Task: estimate the r2SCAN+rVV10 with HSE06 band edges result for P6<sub>3</sub>/mmc Ti(0001) on an Immm CsS(011) substrate (remark: this method failed a lab check: a barrier's change between two metals on one substrate).
Answer: φ<sub>Bn</sub> 2.48 eV and φ<sub>Bp</sub> 0.220 eV